Simulation summary

At the DFT (r2SCAN) level, Pd3S (I-4) shows an imaginary part of the dielectric constant due to interband transitions at 3 eV of 13 and an imaginary part of the dielectric constant due to interband transitions at 5 eV of 5.6.

At the DFT (r2SCAN) level, TiNi₂Pd₃ (Cmmm, No. 65) shows an imaginary part of the dielectric constant due to interband transitions at 3 eV of 17 and an imaginary part of the dielectric constant due to interband transitions at 5 eV of 6.4.

At the DFT (r2SCAN) level, La₂RhPt₃As₄ (P4̄m2, No. 115) shows an imaginary part of the dielectric constant due to interband transitions at 3 eV of 12 and an imaginary part of the dielectric constant due to interband transitions at 5 eV of 8.6.

According to DFT (r2SCAN), Hf₂InSb₃ (P4̄m2, No. 115) has an imaginary part of the dielectric constant due to interband transitions at 3 eV of 21 and an imaginary part of the dielectric constant due to interband transitions at 5 eV of 14.

At the DFT (r2SCAN) level, Sc₄CoAl₃ (P4/mmm, No. 123) shows an imaginary part of the dielectric constant due to interband transitions at 0.5 eV of 21, an imaginary part of the dielectric constant due to interband transitions at 0.75 eV of 26, an imaginary part of the dielectric constant due to interband transitions at 1 eV of 22, an imaginary part of the dielectric constant due to interband transitions at 1.25 eV of 21, an imaginary part of the dielectric constant due to interband transitions at 1.5 eV of 29 and an imaginary part of the dielectric constant due to interband transitions at 2 eV of 23.

At the DFT (r2SCAN) level, Ba₃Pd₂In₃ (Cmcm, No. 63) shows an imaginary part of the dielectric constant due to interband transitions at 0.5 eV of 65, an imaginary part of the dielectric constant due to interband transitions at 0.75 eV of 42, an imaginary part of the dielectric constant due to interband transitions at 1 eV of 27, an imaginary part of the dielectric constant due to interband transitions at 1.25 eV of 19, an imaginary part of the dielectric constant due to interband transitions at 1.5 eV of 16 and an imaginary part of the dielectric constant due to interband transitions at 2 eV of 9.8.

At the DFT (r2SCAN) level, Ti₆CN (C2/m, No. 12) shows an imaginary part of the dielectric constant due to interband transitions at 3 eV of 13 and an imaginary part of the dielectric constant due to interband transitions at 5 eV of 8.1.

At the DFT (r2SCAN) level, Zr8Co2Ru (C2/m) shows an imaginary part of the dielectric constant due to interband transitions at 0.5 eV of 62, an imaginary part of the dielectric constant due to interband transitions at 0.75 eV of 53, an imaginary part of the dielectric constant due to interband transitions at 1 eV of 41, an imaginary part of the dielectric constant due to interband transitions at 1.25 eV of 38, an imaginary part of the dielectric constant due to interband transitions at 1.5 eV of 34 and an imaginary part of the dielectric constant due to interband transitions at 2 eV of 26.

According to DFT (r2SCAN), BaPdGa₂Ge (I4mm, No. 107) has an imaginary part of the dielectric constant due to interband transitions at 0.5 eV of 45, an imaginary part of the dielectric constant due to interband transitions at 0.75 eV of 22, an imaginary part of the dielectric constant due to interband transitions at 1 eV of 14, an imaginary part of the dielectric constant due to interband transitions at 1.25 eV of 15, an imaginary part of the dielectric constant due to interband transitions at 1.5 eV of 18 and an imaginary part of the dielectric constant due to interband transitions at 2 eV of 20.

According to DFT (r2SCAN), Rb₂AgPbF₆ (Fm3̄m, No. 225) has an imaginary part of the dielectric constant due to interband transitions at 3 eV of 0.00 and an imaginary part of the dielectric constant due to interband transitions at 5 eV of 0.47.

At the DFT (r2SCAN) level, DyCuGe (P63mc) shows an imaginary part of the dielectric constant due to interband transitions at 0.5 eV of 12, an imaginary part of the dielectric constant due to interband transitions at 0.75 eV of 11, an imaginary part of the dielectric constant due to interband transitions at 1 eV of 11, an imaginary part of the dielectric constant due to interband transitions at 1.25 eV of 18, an imaginary part of the dielectric constant due to interband transitions at 1.5 eV of 44 and an imaginary part of the dielectric constant due to interband transitions at 2 eV of 31.

According to DFT (r2SCAN), Hf3Ni4Ge4 (Immm) has an imaginary part of the dielectric constant due to interband transitions at 0.5 eV of 43, an imaginary part of the dielectric constant due to interband transitions at 0.75 eV of 32, an imaginary part of the dielectric constant due to interband transitions at 1 eV of 28, an imaginary part of the dielectric constant due to interband transitions at 1.25 eV of 29, an imaginary part of the dielectric constant due to interband transitions at 1.5 eV of 26 and an imaginary part of the dielectric constant due to interband transitions at 2 eV of 20.

According to DFT (r2SCAN), Ru₃CuGa₄ (Pmmm, No. 47) has an imaginary part of the dielectric constant due to interband transitions at 0.5 eV of 21, an imaginary part of the dielectric constant due to interband transitions at 0.75 eV of 25, an imaginary part of the dielectric constant due to interband transitions at 1 eV of 23, an imaginary part of the dielectric constant due to interband transitions at 1.25 eV of 25, an imaginary part of the dielectric constant due to interband transitions at 1.5 eV of 25 and an imaginary part of the dielectric constant due to interband transitions at 2 eV of 18.

At the DFT (r2SCAN) level, LaPd₃O₄ (Pm3̄n, No. 223) shows an imaginary part of the dielectric constant due to interband transitions at 3 eV of 6.9 and an imaginary part of the dielectric constant due to interband transitions at 5 eV of 4.7.

At the DFT (r2SCAN) level, Zr₅RuRh₂ (Pbam, No. 55) shows an imaginary part of the dielectric constant due to interband transitions at 3 eV of 17 and an imaginary part of the dielectric constant due to interband transitions at 5 eV of 12.

According to DFT (r2SCAN), Ca₂Pd₅Au₁₂ (R3̄m, No. 166) has an imaginary part of the dielectric constant due to interband transitions at 3 eV of 12 and an imaginary part of the dielectric constant due to interband transitions at 5 eV of 4.3.

According to DFT (r2SCAN), La₂Ni₃AgSn₄ (P4̄m2, No. 115) has an imaginary part of the dielectric constant due to interband transitions at 0.5 eV of 50, an imaginary part of the dielectric constant due to interband transitions at 0.75 eV of 34, an imaginary part of the dielectric constant due to interband transitions at 1 eV of 22, an imaginary part of the dielectric constant due to interband transitions at 1.25 eV of 17, an imaginary part of the dielectric constant due to interband transitions at 1.5 eV of 16 and an imaginary part of the dielectric constant due to interband transitions at 2 eV of 15.

According to DFT (r2SCAN), PtCuZnAl (F-43m) has an imaginary part of the dielectric constant due to interband transitions at 0.5 eV of 43, an imaginary part of the dielectric constant due to interband transitions at 0.75 eV of 30, an imaginary part of the dielectric constant due to interband transitions at 1 eV of 9.3, an imaginary part of the dielectric constant due to interband transitions at 1.25 eV of 4.6, an imaginary part of the dielectric constant due to interband transitions at 1.5 eV of 2.9 and an imaginary part of the dielectric constant due to interband transitions at 2 eV of 1.6.

At the DFT (r2SCAN) level, CeCo4B (P6/mmm) shows an imaginary part of the dielectric constant due to interband transitions at 3 eV of 19 and an imaginary part of the dielectric constant due to interband transitions at 5 eV of 6.8.

According to DFT (r2SCAN), YPt₃B (P4mm, No. 99) has an imaginary part of the dielectric constant due to interband transitions at 3 eV of 16 and an imaginary part of the dielectric constant due to interband transitions at 5 eV of 7.0.

According to DFT (r2SCAN), Mg₉AgIn₂ (P4/mmm, No. 123) has an imaginary part of the dielectric constant due to interband transitions at 3 eV of 5.6 and an imaginary part of the dielectric constant due to interband transitions at 5 eV of 1.0.

According to DFT (r2SCAN), Zr₂SiAs₃ (P4̄m2, No. 115) has an imaginary part of the dielectric constant due to interband transitions at 3 eV of 20 and an imaginary part of the dielectric constant due to interband transitions at 5 eV of 15.

According to DFT (r2SCAN), Zr₅NbRu₄ (P4/mmm, No. 123) has an imaginary part of the dielectric constant due to interband transitions at 0.5 eV of 58, an imaginary part of the dielectric constant due to interband transitions at 0.75 eV of 51, an imaginary part of the dielectric constant due to interband transitions at 1 eV of 36, an imaginary part of the dielectric constant due to interband transitions at 1.25 eV of 32, an imaginary part of the dielectric constant due to interband transitions at 1.5 eV of 26 and an imaginary part of the dielectric constant due to interband transitions at 2 eV of 24.

At the DFT (r2SCAN) level, HoCuSi (P6₃/mmc, No. 194) shows an imaginary part of the dielectric constant due to interband transitions at 0.5 eV of 6.6, an imaginary part of the dielectric constant due to interband transitions at 0.75 eV of 11, an imaginary part of the dielectric constant due to interband transitions at 1 eV of 67, an imaginary part of the dielectric constant due to interband transitions at 1.25 eV of 36, an imaginary part of the dielectric constant due to interband transitions at 1.5 eV of 25 and an imaginary part of the dielectric constant due to interband transitions at 2 eV of 14.